* C<sub>7</sub>H<sub>5</sub>N<sub>3</sub>O<sub>6</sub> (P-1, No. 2): r2SCAN+rVV10 avg. Bader charge (C) 0.14 e, avg. Bader charge (H) 0.10 e, avg. Bader charge (O) -0.45 e, avg. Bader charge (N) 0.42 e
* Y3Fe2Ge4 (C2/m): r2SCAN avg. Bader charge (Y) 1.63 e, avg. Bader charge (Fe) -0.10 e, avg. Bader charge (Ge) -1.17 e
* Mn<sub>2</sub>CdBr<sub>6</sub> (C2/m, No. 12): r2SCAN+U+rVV10 avg. Bader charge (Cd) 1.08 e, avg. Bader charge (Mn) 1.35 e, avg. Bader charge (Br) -0.63 e
* Bi<sub>2</sub>Sn<sub>5</sub>Y<sub>3</sub> (Cmmm, No. 65): r2SCAN+rVV10 avg. Bader charge (Y) 1.54 e, avg. Bader charge (Sn) -0.69 e, avg. Bader charge (Bi) -0.58 e
* Ca2MgIr3Ga4 (P-4m2): r2SCAN avg. Bader charge (Ca) 1.43 e, avg. Bader charge (Mg) 1.54 e, avg. Bader charge (Ir) -1.61 e, avg. Bader charge (Ga) 0.11 e
* Sn<sub>2</sub>Hg<sub>3</sub>K<sub>2</sub>S<sub>8</sub> (Aea2, No. 41): r2SCAN+rVV10 avg. Bader charge (K) 0.84 e, avg. Bader charge (Hg) 0.57 e, avg. Bader charge (Sn) 1.60 e, avg. Bader charge (S) -0.82 e
* Pt<sub>2</sub>RhSr<sub>6</sub> (P-31m, No. 162): r2SCAN avg. Bader charge (Sr) 1.15 e, avg. Bader charge (Rh) -2.87 e, avg. Bader charge (Pt) -2.02 e
* Ag<sub>2</sub>ScY<sub>3</sub> (P4/mmm, No. 123): r2SCAN avg. Bader charge (Y) 1.23 e, avg. Bader charge (Ag) -1.69 e